Simulation summary

[r2SCAN meta-GGA] Sc8Te (P-62m): rms Fermi velocity = 0.23 ×10⁶ m/s, electron–phonon coupling-weighted log-average phonon energy ħω_log = 16 meV, Allen–Dynes root-mean-square phonon frequency ω2 = 18 meV, λ⟨ω²⟩ = 130 meV², median phonon energy weighted by α²F(ω)/ω = 16 meV, energy of the highest-frequency phonon mode = 32 meV